Q: What does r2SCAN+U give for BaLaBiCuO5 in P4mm?
A: The conventional cell volume (Z = 1) is 145.8 Å³ and the volume per atom is 16.20 Å³.

Task: estimate the r2SCAN meta-GGA result for hexagonal Sr$_{3}$Ca$_{3}$IrPt$_{2}$ in P$\bar{6}$2m.
Answer: conventional cell volume (Z = 1) 247.7 Å³

Q: What does r2SCAN meta-GGA give for Mg$_{7}$Si$_{2}$O$_{8}$(OH)$_{6}$ phase A?
A: The conventional cell volume is 509.2 Å³ and the number of formula units Z is 2.

Task: estimate the PET-OMAD-S (machine-learned potential) result for tetragonal ScPt$_{5}$Pb$_{2}$ in I4/mmm.
Answer: conventional cell volume (Z = 2) 315.0 Å³

Task: estimate the MACE-MPA-0 (machine-learned potential) result for orthorhombic MgCd$_{2}$Hg$_{2}$Te$_{5}$ in Imm2.
Answer: conventional cell volume 730.1 Å³ and number of formula units Z 2

Q: What does RPBE give for langasite-type Sr$_{3}$Ga$_{3}$TaSi$_{2}$O$_{14}$?
A: The conventional cell volume (Z = 1) is 324.8 Å³ and the volume per atom is 14.12 Å³.

Q: What does r2SCAN+rVV10 give for rhombohedral Bi$_{3}$Sb in R3m?
A: The conventional cell volume (hexagonal axes) is 411.8 Å³ and the number of formula units Z is 3.

Task: estimate the PW91 result for trigonal HfTiRuN$_{3}$ in P3m1.
Answer: conventional cell volume (Z = 1) 62.50 Å³

Task: estimate the MACE-MPA-0 (machine-learned potential) result for tetragonal Ca$_{3}$Hf$_{2}$Se$_{7}$ in I4/mmm.
Answer: conventional cell volume 659.8 Å³ and number of formula units Z 2

Task: estimate the mBEEF result for CaAl2Si2-type BaCd$_{2}$As$_{2}$.
Answer: conventional cell volume (5 atoms) 139.4 Å³

Q: What does r2SCAN+rVV10 give for Fr2SeI4 in I4/mmm?
A: The conventional cell volume (14 atoms) is 727.3 Å³ and the volume per atom is 51.95 Å³.

Q: What does DFT (PBE) give for rhombohedral Ga$_{4}$NP$_{2}$As in R3m?
A: The conventional cell volume (hexagonal axes) is 471.9 Å³ and the number of formula units Z is 3.